Simulation summary

According to r2SCAN+U, La2 Mn3 O14 Sb3 [C2/m] has an effective density of valence states at 300 K of 6.1e+19 per cm³, a distance to the next valence band of its spin of 0.52 eV and a distance to the valence top of the other spin of 0.51 eV. According to MACE-MPA-0 (machine-learned potential), Mo1 P1 Rh1 [P-62m] has an elastic constant C44 of 117.9 GPa, a Poisson's ratio (Hill average) of 0.353, a longitudinal speed of sound in a polycrystal of 6.797 km/s, a transverse speed of sound in a polycrystal of 3.241 km/s and an elastic Debye temperature of 455.2 K. At the HSE06+SOC level, p-type carriers in GaH₂P₃O₁₀·2H₂O [P2/c] (remark: The holes are so heavy that they may hop rather than move in bands, which the calculation assumes) shows a highest power factor over relaxation time (300 K) of 6.7 ×10¹⁰ W/(m K² s). According to r²SCAN, RbSnInBr4Cl2 [C2] (-2.4% biaxial strain in the (001) plane) has a volume of 36.9 Å³/atom. According to r²SCAN, Ca5 Mg4 Si4 [I4/m] has a net magnetic moment of 0.00 μB/atom. At the r2SCAN with independent particles and HSE06's gap, at 589 nm level, Bi2TiO5 [Cmc21] (gap: HSE06, wavelength: 589, thickness: 500) shows a refractive index at 589 nm, if that lies below the direct gap of 2.24 and a birefringence at 589 nm, if that lies below the direct gap of 0.030. According to GGA-PBEsol, K2CdH4 [I4/mmm] has a static dielectric constant of 13.6. At the r2SCAN+rVV10 level, Ge2 Mn1 Se4 [P2₁/m] shows a density of 4.89 g/cm³, an energy above competing phases of 81 meV/atom and a cohesive energy of 3.58 eV/atom. At the r2SCAN+rVV10 level, a neutral Se vacancy in beta-GeSe2 [P21/c] (site 4e at 0.33 0.61 0.39, Se-rich) shows a formation energy of 1.26 eV. According to r²SCAN, Sr2Pt4Zn3Sb [P-4m2] has a reflectance (450 nm) of 52 %, a reflectance (550 nm) of 60 %, a reflectance (633 nm) of 61 % and a reflectance (650 nm) of 62 %. According to r2SCAN with HSE06 band edges, a B_Si center in anorthite (CAS2) [P-1] (Wyckoff position 2i (0.4, 0.76, 0.45)) (remark: further charges may be stable) has an emission width at 300 K (electron capture at charge 0) of 0.94 eV. According to r²SCAN, Ag1 Pd3 [Pmm2] has an absorption of a small sphere in water (400 to 700 nm) of 19 μm²/μm³ and an absorption of a small sphere in water (700 to 1350 nm) of 4.5 μm²/μm³. According to GGA-PBEsol, Al1 Ir2 Y1 Zr1 [F222] has a volume of 19.5 Å³/atom. At the r²SCAN level, double perovskite Ba₂MgMoO₆ (at a temperature of 600 K) shows a cubic forces at classical thermal displacements percent of harmonic of 21, a four phonon percent of heat carrying phonons scattering of 11 and a tunnelling percent of conductivity of 13. According to r²SCAN, Ba1 Ir1 Sn2 [Cmcm] has an absorption of a small sphere in water (400 to 700 nm) of 18 μm²/μm³ and an absorption of a small sphere in water (700 to 1350 nm) of 9.2 μm²/μm³. At the r²SCAN level, a random solid solution of Cd₀.₂₅Fe₀.₇₅Pt [P4/mmm] shows a mixing energy of 55.3 meV/atom, an interaction parameter of 0.589 eV per shared site, a net spin moment of 1.37 μB/atom, a density of 14.91 g/cm³ and a volume above Vegard's law of 0.8 %. According to r2SCAN-L, Ni3 Si2 Ta1 [C2/m] has a density of states within about 0.4 eV of the Fermi level of 0.581 states/eV per atom. At the r2SCAN+U level, Fe4 Ni1 O8 Zn1 [R3m] shows a nearest neighbours (Fe–O) of 1.90 Å, a nearest neighbours (Zn–O) of 1.95 Å and a nearest neighbours (Ni–O) of 2.05 Å. According to r²SCAN, Ba5 Cl2 O9 Ta2 [P6₃/mmc] has a hole mass (in the ab plane) of 2.2 m_e. According to r²SCAN, Na₂SiO₃ (sodium metasilicate) [Cmc2₁] (at a temperature of 300 K) has a lattice thermal conductivity of 5.7 W/(m K), an isotopically pure lattice thermal conductivity of 5.7 W/(m K), a lattice thermal conductivity in 100 nm grains of 4.2 W/(m K), a lattice thermal diffusivity of 2.4 mm²/s, an isochoric heat capacity of 2.37 MJ/(m³ K) and a heat capacity weighted anharmonic linewidth percent of frequency of 2.6. According to MACE-MPA-0 (machine-learned potential), Au1 Ca1 Mg1 Si2 [I-4m2] has a lowest optical phonon at the zone centre (negative if imaginary) of 80.88 cm⁻¹. At the r²SCAN level, Ir1 Nb2 Ti3 [Cmmm] shows a states at the Fermi level per eV per atom of its element (Ti 3d) of 0.97, a states at the Fermi level per eV per atom of its element (Nb 4d) of 1.07 and a states at the Fermi level per eV per atom of its element (Ir 5d) of 0.19. According to r²SCAN, AuSbOSe [P21] has a mean Bader charge (Au) of 0.00 e, a mean Bader charge (Sb) of 1.67 e, a mean Bader charge (O) of -1.28 e and a mean Bader charge (Se) of -0.39 e. At the r²SCAN level, Ce1 H1 Rh1 [Cmc2₁] shows a magnetisation of 0.18 T. At the GFN1-xTB (tight binding) level, SiGe7 [P-4m2] (-1% uniaxial strain along [110]) shows a lowest optical phonon at the zone centre (negative if imaginary) of 53.80 cm⁻¹. At the GGA-PBEsol level, Ge1 O8 Si1 Zr2 [I-4] shows a volume of 10.1 Å³/atom. At the MS-B86bl level, CsHgFCl2 [P21/m] (remark: doubtful) shows a hole mass (harmonic mean over directions) of 2.526 m_e. At the r²SCAN level, B4 Hf1 Sc1 [P6/mmm] shows a reflectance (450 nm) of 48 %, a reflectance (550 nm) of 40 %, a reflectance (633 nm) of 36 % and a reflectance (650 nm) of 35 %. At the HSE level, P1 Ru2 Si1 Sr1 [I4mm] shows a density of states within about 0.2 eV of the Fermi level of 0.359 states/eV per atom. At the RS-DDH level, Cl1 O3 Rb1 [R3m] (with the lattice vectors of CsO₃Cl) shows a calculated band gap of 9.55 eV. At the r²SCAN level, B2 Ca3 Rh7 [R-3m] shows a share of the positive part of the expansion at 300 K that modes with a negative Grüneisen parameter cancel, by r2SCAN of 0.00 %, a mean linear thermal expansion at 300 K in the full quasi-harmonic approximation by r2SCAN of 10.6 10⁻⁶/K and a thermal stress on silicon for each kelvin (from the expansion by r2SCAN) of 1.66 MPa/K. According to r²SCAN, In2 Ta1 Ti5 [I4/mmm] has a plasma frequency of 2.54 eV, a rms Fermi velocity of 2.46 ×10⁵ m/s, a resistivity times mean free path of 21.8 ×10⁻¹⁶ Ω m², a lowest plasma frequency of 1.38 eV, a highest plasma frequency of 2.95 eV and a resistivity times mean free path along best axis of 16.5 ×10⁻¹⁶ Ω m².